Calculated properties

Within r²SCAN+rVV10, BaCsI₃ in Pnma, #62 is found to have an E_form of -2.0 eV/atom.

Within r2SCAN, BaCs₃F₅ in I4/mcm, #140 is found to have a volumetric mass density of 4.57 g/cc, an energy above the lowest-energy combination of other phases of 152 meV/atom and a cohesive energy of 4.09 eV/atom.

BaClI in P4/nmm was studied in HSE06@PBE, where its theoretical band gap equals 4.5 eV.

Within r2SCAN, OsScSr₂O₆ in P2₁/c, #14 is found to have a volumetric mass density of 6.59 g/cc, an energy above the lowest-energy combination of other phases of -100 meV/atom and a cohesive energy of 6.07 eV/atom.